When CuAu-ordered GaInP2 is calculated with GFN1-xTB (tight binding), the average volume per atom is 24.1 Å^3/atom.